PBE run on triclinic Ga₃Al₅Sb₇As [P1] finished: conventional cell volume = 469.0 Å³, number of atoms in the cell = 16
r2SCAN+rVV10 run on Cs2SeCl6 [Fm-3m] finished: volume of the conventional unit cell (Z = 4) = 1064 Å³, volume per atom = 29.56 Å³
PBEsol run on tetragonal LaRu₂SiP [I4mm] finished: volume of the conventional unit cell (10 atoms) = 168.8 Å³
r2SCAN+D3(BJ) run on tetragonal SrCu₃Ga [I4mm] finished: volume of the conventional unit cell = 177.1 Å³, number of atoms in the cell = 10
RPBE run on rhombohedral Nb₂Ru₃ [R3̄m] finished: unit-cell volume (hexagonal axes, Z = 3) = 237.5 Å³
r2SCAN+D3(BJ) run on triclinic C₁₀H₁₂As₂O₄ [P1̄] finished: volume of the unit cell = 300.1 Å³, number of atoms in the cell = 28, volume per atom = 10.72 Å³
OFR2 run on tetragonal SrMg₂PtCd [I4mm] finished: cell volume V (Z = 2) = 237.9 Å³, volume per atom = 23.79 Å³
r2SCAN run on chalcopyrite silver aluminum sulfide finished: unit cell volume (16 atoms) = 338.6 Å³
PBEsol run on trigonal Ga₃PSb₂ [P3m1] finished: unit cell volume (6 atoms) = 153.8 Å³, volume per atom = 25.64 Å³
r2SCAN run on hexagonal NaLiBe₂As₂ [P6₃/mmc] finished: unit-cell volume = 207.0 Å³, number of atoms in the cell = 12
r2SCAN run on trigonal CrNi₂Ir [P3₁21] finished: cell volume = 144.1 Å³, number of atoms in the cell = 12, volume per atom = 12.01 Å³
HSE06 run on tetragonal BaV₂O₂F₈ [I4̄2d] finished: unit cell volume = 1710 Å³, number of formula units Z = 4, volume per atom = 32.89 Å³
PBEsol run on cubic ErAgSn [F4̄3m] finished: cell volume V (Z = 4) = 297.3 Å³, volume per atom = 24.78 Å³
r2SCAN+rVV10 run on monoclinic CsRbPo₅ [Cm] finished: cell volume = 606.8 Å³, number of formula units Z = 2, volume per atom = 43.34 Å³
r2SCAN run on MgHf4SnC2 [P-6m2] finished: volume of the unit cell (Z = 1) = 142.3 Å³
r2SCAN run on tetragonal TiRh₂Cu [P4₂/mmc] finished: cell volume = 107.5 Å³, number of formula units Z = 2, volume per atom = 13.44 Å³
r2SCAN+D3(BJ) run on monoclinic Lu₃H₃I₂ClBr₃ [Cm] finished: unit-cell volume = 537.8 Å³, number of formula units Z = 2
PET-OMat-S (machine-learned potential) run on tetragonal AgRu₃ [I4/mmm] finished: unit cell volume = 116.5 Å³, number of atoms in the cell = 8, volume per atom = 14.57 Å³
PET-OMat-S (machine-learned potential) run on Ba4Sn3SiGe4 [P1] finished: cell volume = 376.5 Å³, number of formula units Z = 1, volume per atom = 31.37 Å³
r2SCAN+rVV10 run on orthorhombic Cs₂MgHfTe₄ [C222] finished: unit cell volume (16 atoms) = 666.9 Å³
r2SCAN run on tetragonal Rb₂HgO₂ [I4/mmm] finished: conventional cell volume = 243.6 Å³, number of atoms in the cell = 10
PET-OMAD-S+D3(BJ) (machine-learned potential) run on monoclinic Zr₄TeSSe₆ [Pm] finished: unit-cell volume = 278.3 Å³, number of atoms in the cell = 12, volume per atom = 23.19 Å³
r2SCAN run on tetragonal NbRu₅Ga₄ [P4/mmm] finished: unit-cell volume (10 atoms) = 140.0 Å³
r2SCAN+rVV10 run on WMoSe2S2 [Pmc21] finished: unit cell volume (12 atoms) = 231.8 Å³
r2SCAN run on tetragonal CaMnF₄ [I4₁/a] finished: volume of the conventional unit cell = 309.1 Å³, number of atoms in the cell = 24
PET-OMat-S (machine-learned potential) run on hexagonal SrRh₃Zn₂ [P6/mmm] finished: volume of the conventional unit cell = 107.5 Å³, number of formula units Z = 1, volume per atom = 17.91 Å³
PBEsol run on orthorhombic BaPbZrHfO₆ [Pmm2] finished: unit cell volume = 143.5 Å³, number of atoms in the cell = 10
SevenNet-l3i5+D3(BJ) (machine-learned potential) run on trigonal NaMgScI₆ [P312] finished: cell volume V (9 atoms) = 321.2 Å³
r2SCAN run on cubic NaAu₂Bi [Fm3̄m] finished: conventional cell volume (16 atoms) = 346.6 Å³
r2SCAN+rVV10 run on monoclinic CdPbHg₄Se₂Te₄ [C2] finished: cell volume V (24 atoms) = 732.1 Å³
r2SCAN run on orthorhombic Ba₂AgO₃Br [Cmcm] finished: cell volume V (Z = 4) = 644.3 Å³
r2SCAN run on Si15C16P [I-43m] finished: unit cell volume = 656.0 Å³, number of formula units Z = 2